Simulation summary

Compound, Symmetry, Case, Theory, Remark, Result
Y3TaO7(010) (C222_1)/GaN(11-20) (P6_3mc) junction, -, -, r2SCAN+rVV10, -, work of interfacial separation 1.33 J m-2; minimum interfacial distance 1.83 Å; interface dipole barrier -0.26 eV
AgMg2GaTe4, "I-42m, tetragonal", neutral silver vacancy, r2SCAN+rVV10, -, total magnetic moment difference (cell with one vacancy minus perfect cell) 0.00 μB
ordered W0.5Mo0.5N2, "P-6m2, hexagonal", "temperature: 300, grain: 20, mass of: W, mass: 88.9", "Boltzmann equation in the hybrid HSE06, with W's mass set to 88.9", -, mean LTC at 300 K and 20 nm grain size from BTE calculations with the HSE06 hybrid functional after changing one element's atomic mass 19.22 W/(m K)
"AlAs(110) (F-43m)/MgSe(100) (Fm-3m) junction, fit 2", -, -, r2SCAN+rVV10, -, work of interfacial separation 0.325 J m-2; minimum interfacial distance 2.59 Å; interface dipole barrier 1.22 eV
EuCoP2O7, "P-1, triclinic", -, r2SCAN+U, -, convex hull distance ΔE_hull 15 meV per atom; calculated density 4.92 g/cm3
Ba2(PO4)I, "P2_1/c, monoclinic", -, HSE06, -, computed minimum direct energy gap 5.49 eV; computed electronic band gap Eg with SOC included 5.21 eV; computed lowest direct energy gap with spin–orbit effects 5.21 eV
Ti3AlN(111) (Pm-3m)/CaGa4O7(110) (C2/c) junction, -, -, r2SCAN+rVV10, this method failed a lab check: work of separation, work of interfacial separation 3.05 J m-2
FrRbAt2O6, "Pm, monoclinic", -, r2SCAN shifted to the HSE06 gap + spin-orbit coupling, -, zero-frequency electronic refractive index 2.17; electronic contribution to the dielectric constant 4.71; refractive index at 589 nm 2.40; birefringence in the long-wavelength limit 0.160; optical birefringence at 589 nm 0.285; threshold energy for direct absorption of 1 per micrometer 2.11 eV
CuAu-type NiPt, -, -, PBEsol, -, lowest optical-branch frequency at the BZ center (negative for an imaginary mode) 184.1 cm-1
Y(CN2)F, P21/m, "S on N's site, site 2e at 0.56 0.25 0.78, in equilibrium with the phases into which the crystal would decompose", r2SCAN with HSE06 band edges, -, midgap formation energy 3.50 eV
SrHg2F8, "I422, tetragonal", -, r²SCAN, -, largest atom-resolved magnetic moment 0.34 μB; volume magnetization μ0M 0.00 T; energy gain of the FM state over the most stable alternative spin configuration -1 meV per magnetic atom
LiAcNpO5, C2/c, -, r2SCAN+U, -, net spin moment 0.00 μB per atom
LiAgPb2F6, "R-3, rhombohedral", -, r²SCAN, -, main component Vzz of the EFG tensor at Pb -16.5 ×10²¹ V/m²; asymmetry parameter of the electric field gradient at Pb 0.00; main component Vzz of the EFG tensor at F 2.99 ×10²¹ V/m²; asymmetry parameter of the electric field gradient at F 0.50
4H-SiC, P63mc, B on C's site next to interstitial C, HSE06, B_C–C_i(+3) has rearranged away from the named sites; B_C–C_i(+2) has rearranged away from the named sites, (3+/2+) triple donor level above the valence band 1.00 eV; (3+/2+) triple donor level below the conduction band 2.14 eV
TaPtGe, "P2_1/m, monoclinic", -, r²SCAN, -, bulk modulus 194 GPa
MoOF, P3m1, -, r2SCAN+U+rVV10 and HSE06, signs depend on the cell's orientation, piezoelectric stress constant (e15) 0.13 C/m²; piezoelectric stress constant (e22) -0.13 C/m²; piezoelectric stress constant (e31) 0.16 C/m²; piezoelectric stress constant (e33) 0.24 C/m²
Nb5In2Sn, I4/mmm, -, OFR2, doubtful: it includes the strain energy of another functional's geometry, heat of formation -0.07 eV/atom
RbCeIn2Cl6, "R3, rhombohedral", -, r2SCAN+U shifted to the HSE06 gap, -, zero-frequency electronic refractive index 1.69; electronic contribution to the dielectric constant 2.86; refractive index at 589 nm 1.72; birefringence in the long-wavelength limit 0.008; optical birefringence at 589 nm 0.008; Abbe value 36
Sn2VF8, "C2/m, monoclinic", -, HSE06, -, computed minimum direct energy gap 2.82 eV; computed electronic band gap Eg with SOC included 2.77 eV
C16H15, P-1, -, HSE06, -, computed band-gap energy 1.42 eV
Y8GeAs4S3, R-3m, "neutral Y vacancy (next to 3 As, 1 Ge and 2 S), 32-atom cell", HSE06, -, DOS within ~0.4 eV of EF 0.165 states/eV per atom
CrRh5Al4, "P4/mmm, tetragonal", -, r²SCAN, -, nearest-neighbour Rh–Al distance 2.53 Å; nearest-neighbour Cr–Rh distance 2.69 Å
Cr4Ni15Zn, P4/mmm, -, r²SCAN, -, density of electronic states at εF 1.00 per eV per atom
Hf2Si(101) (I4/mcm)/Hf2Ge(101) (I4/mcm) junction, -, -, r2SCAN+rVV10, -, work of interfacial separation 4.92 J m-2; minimum interfacial distance 2.61 Å; contact potential difference Φ(film) − Φ(substrate) -0.0581 eV